r2SCAN run on La₂PtSr (R3̄m, no. 166) finished: asymmetry parameter η of the Sr EFG tensor = 0.00, asymmetry parameter η of the La EFG tensor = 0.00